First-principles data

[HSE06] monoclinic Na2Si2O5 (sodium disilicate) in P21/c, #14: computed least direct gap = 6.43 eV, computed band gap with spin-orbit coupling = 6.33 eV
[r2SCAN+U] tetragonal Mg1 Mn5 O8 in I-4m2, #119: computed least direct gap = 1.47 eV
[HSE06] triclinic N2 Na4 O2 W1 in P-1, #2: computed least direct gap = 3.33 eV, computed band gap with spin-orbit coupling = 3.26 eV, computed least direct gap with spin-orbit coupling = 3.33 eV
[HSE06] KAuBr2Cl2 in C2/c: computed least direct gap = 2.44 eV, computed band gap with spin-orbit coupling = 2.33 eV, computed least direct gap with spin-orbit coupling = 2.44 eV
[HSE06] monoclinic O8 P2 Sb1 V1 in P21/m, #11: computed least direct gap = 3.29 eV, computed band gap with spin-orbit coupling = 3.18 eV
[HSE06] orthorhombic Mg2GeO4 (magnesium orthogermanate) in Imma, #74: computed least direct gap = 5.06 eV, computed band gap with spin-orbit coupling = 4.94 eV; vs expt.: Mg2GeO4 (spinel, Fd-3m): optical gap = 5.1 eV (film, spectroscopic ellipsometry)
[r²SCAN] orthorhombic Ba2 Np2 O7 in Imma, #74: computed least direct gap = 0.67 eV, computed band gap with spin-orbit coupling = 0.62 eV
[HSE06] tetragonal Ce3 Cl4 O4 Pu1 in P4mm, #99: computed least direct gap = 2.59 eV
[HSE06] rhombohedral Cd2 Mg2 S3 Se1 in R3m, #160: computed least direct gap = 2.21 eV
[r²SCAN] orthorhombic Na2 O7 Pu2 Rb1 in Cmcm, #63: computed least direct gap = 0.65 eV
[HSE06] SrCaMgBr6 in P-31c: computed least direct gap = 5.55 eV, computed band gap with spin-orbit coupling = 5.45 eV
[r2SCANh] delafossite cuprous ferrite in R-3m, #166: computed least direct gap = 1.70 eV, density = 5.56 g/cm³, energy above competing phases = 16 meV/atom; vs expt.: density = 5.41 g/cm³ (delafossite)
[HSE06] rhombohedral ordered Hg0.5Cd0.5Cl in R-3m, #166: computed least direct gap = 3.24 eV, computed band gap with spin-orbit coupling = 1.78 eV, computed least direct gap with spin-orbit coupling = 3.17 eV
[HSE06] orthorhombic Mn2SiO3(OH)2·H2O in Pca21, #29: computed least direct gap = 4.06 eV
[HSE06] orthorhombic S3 Sc1 Y1 in Pnma, #62: computed least direct gap = 2.95 eV, computed band gap with spin-orbit coupling = 2.75 eV
[HSE06] monoclinic K3 O6 Pr1 Tb2 in C2/m, #12 (remark: 4f levels left out): computed least direct gap = 5.38 eV
[HSE06] trigonal Cl6 Cs1 Mg1 Mo1 in P312, #149: computed least direct gap = 4.12 eV
[r2SCAN+rVV10] C6H2Br2N2O in P212121: computed least direct gap = 2.10 eV
[HSE06] B6N6H10 in C2/c: computed least direct gap = 5.72 eV, computed band gap with spin-orbit coupling = 5.59 eV
[HSE06] monoclinic F5 Ni3 O1 in P21, #4: computed least direct gap = 2.92 eV
[HSE06] tetragonal As4 Cd2 Si1 Sn1 in I-4, #82: computed least direct gap = 0.84 eV, density = 5.33 g/cm³, energy above competing phases = 3 meV/atom
[HSE06] monoclinic Hf2 Li4 N5 Sc1 in P21/m, #11: computed least direct gap = 2.02 eV, computed band gap with spin-orbit coupling = 1.97 eV
[r2SCAN+rVV10] triclinic C24H23NO5S in P1, #1: computed least direct gap = 2.23 eV
[HSE06] Cs2LiAgSe2 in Ibam: computed least direct gap = 2.54 eV, computed band gap with spin-orbit coupling = 2.41 eV
[HSE06] BaCuCrS3 in P21/m: computed least direct gap = 1.44 eV
[HSE06] triclinic Ag2 As4 Hg1 Se12 Tl2 Zn3 in P1, #1: computed least direct gap = 2.15 eV
[HSE06] cubic Ag1 F6 Fr2 Lu1 in Fm-3m, #225: computed least direct gap = 5.40 eV, computed band gap with spin-orbit coupling = 5.05 eV, computed least direct gap with spin-orbit coupling = 5.31 eV
[HSE06] triclinic Ca1 Ga2 O12 Se4 in P-1, #2: computed least direct gap = 5.72 eV, computed band gap with spin-orbit coupling = 5.70 eV
[HSE06] orthorhombic Ca1 Mn1 O1 Se1 in Cmc21, #36: computed least direct gap = 3.26 eV
[HSE06] NaAgSnBr4 in Imma: computed least direct gap = 3.24 eV, computed band gap with spin-orbit coupling = 3.03 eV, computed least direct gap with spin-orbit coupling = 3.18 eV
[HSE06] cubic Cl6 Cs2 Na1 Zr1 in Fm-3m, #225: computed least direct gap = 1.66 eV
[HSE06] InAlTiGeO6 in C2: computed least direct gap = 4.02 eV, computed band gap with spin-orbit coupling = 3.91 eV